{"compound": "Tb11CdAuGe8Si3O42", "space_group": "P-3m1", "system": "element: Ge", "method": "r²SCAN, harmonic", "one-dimensional root-mean-square displacement of germanium at 298 K from r2SCAN [Å]": 0.051}